When FeNb11O12 [I4/mmm] (gap: HSE06, wavelength: 365, period: 100, width: 30, height: 150) is calculated with r2SCAN+U, with independent particles, the n (film, λ = 365 nm) is 1.93 and the imaginary part of the film's refractive index at 365 nm is 2.17.